Cu12VAs3S16 [#161]
functional: DFT (r2SCAN)
zz component of the V electric-field-gradient tensor in its principal axis system: -0.82 ×10²¹ V/m²
EFG asymmetry (V): 0.00
magnitude of the V quadrupole coupling constant: 1.03 MHz
position of the highest-frequency peak in the vanadium NQR spectrum: 0.220 MHz
zz component of the As electric-field-gradient tensor in its principal axis system: -3.56 ×10²¹ V/m²
EFG asymmetry (As): 0.12

CuFeS2 [#115]
functional: DFT-LDA
remark: doubtful
formation energy: -0.42 eV per atom
experiment: CuFeS2 (chalcopyrite, I-42d): formation enthalpy -194.9 kJ/mol (298.15 K)

PbSbF7 [#2]
functional: r2SCAN+rVV10
NN Sb–F separation: 1.88 Å
NN Pb–F separation: 2.28 Å

alpha-MnMoO4-type CrVO4 [#12]
functional: r2SCAN+U
NN V–O separation: 1.66 Å
NN Cr–O separation: 1.91 Å

RbK2CrO4 [#42]
functional: r2SCAN+U
K0: 32 GPa

Sr2ZnMoO6 [#87]
functional: DFT (r2SCAN)
highest phonon frequency ω_max: 813 cm⁻¹

SmCoGe [#62], neutral V_Ge, Ge-rich limit
functional: DFT (r2SCAN)
ΔEf without atomic relaxation: 3.69 eV
change in total magnetic moment excluding 4f moments: 0.2 Bohr magnetons

UWO4F4, two-dimensional (2D) nanosheet
functional: rVV10+SOC
max. Γ phonon freq. (computed cell): 987.6 cm⁻¹

LaY2TaO7 [Cmcm], electrons
functional: r2SCAN+SOC
Seebeck coefficient at 300 K and a carrier concentration of 1e+18 cm⁻³: -620 μV K⁻¹
Seebeck coefficient at 300 K and a carrier concentration of 1e+19 cm⁻³: -423 μV K⁻¹
Seebeck coefficient at 300 K and a carrier concentration of 1e+20 cm⁻³: -236 μV K⁻¹
Seebeck coefficient at 300 K and a carrier concentration of 1e+21 cm⁻³: -71 μV K⁻¹

beta-Ga2O3 [#12], Li_i-N_O complex
functional: DFT (r2SCAN)
trap level Et − Ev (+/2+): 0.35 eV
trap level Et − Ev (0/+): 1.18 eV

Ba4Ir [#141]
functional: DFT (r2SCAN)
calculated fundamental gap including spin–orbit effects: 0.00 eV

Be2InSi2N5 [#5]
functional: DFT (r2SCAN)
volume: 9.5 A^3/atom